{"compound": "TiPdGe", "space_group": "P-6m2", "method": "hybrid DFT (HSE06)", "unit cell volume [Å³]": 45.64, "number of atoms in the cell": 3, "volume per atom [Å³]": 15.21}
{"compound": "silver aluminum telluride (AgAlTe2)", "space_group": "Pmn21", "method": "DFT (r2SCAN)", "unit cell volume [Å³]": 248.0, "number of atoms in the cell": 8}